Calculated properties

formula, space group, method, computed band gap [eV]
β-Al2TiO5, Cmcm, DFT-HSE06, 4.84